Computed values

formula	functional	remark	calculated E_g of the dielectric [eV]
a-Sc0.8Mg0.2O1.4/4H-SiC gate stack	dielectric-dependent PBE0	a learned potential made the glass	5.965
amorphous Sr0.6Ta0.4O1.6 on monolayer MoS2	dielectric-dependent PBE0	a learned potential made the glass; this method failed its lab check	6.162
amorphous Ta0.8Hf0.2O2.4 on monolayer WSe2	dielectric-dependent PBE0	a learned potential made the glass; this method failed its lab check	5.756
a-Pr0.7Al0.3O1.5/Ge7Sn gate stack	dielectric-dependent PBE0	a learned potential made the glass; this method failed its lab check; 4f levels left out	5.347
amorphous Ti0.6Y0.4O1.8 on monolayer WS2	dielectric-dependent PBE0	a learned potential made the glass; this method failed its lab check	5.087
amorphous Hf0.9Tb0.1O1.95 on monolayer WSe2	dielectric-dependent PBE0	a learned potential made the glass; this method failed its lab check; 4f levels left out	5.990
amorphous La0.6Hf0.4O1.7 on GaN	dielectric-dependent PBE0	a learned potential made the glass	5.668
a-Ta0.9Si0.1O2.45/Si gate stack	dielectric-dependent PBE0	a learned potential made the glass; this method failed its lab check	5.789
a-Sc0.8Zr0.2O0.97N0.42/4H-SiC gate stack	dielectric-dependent PBE0	a learned potential made the glass	4.005
a-ZnO0.73N0.18/4H-SiC gate stack	dielectric-dependent PBE0	a learned potential made the glass	2.158
a-Ga0.8Zr0.2O1.6/SiGe3 gate stack	dielectric-dependent PBE0	a learned potential made the glass; this method failed its lab check	5.125